r²SCAN run on Ag2GaAlTe4 (I-4) finished: in-plane strain for the best match to the Si(001) substrate without symmetry breaking = 14.6 %, in-plane strain for the best simple symmetry-conserving match to the silicon (001) substrate = 14.59 %, in-plane strain for the best simple epitaxial match to the silicon (001) substrate = 14.6 %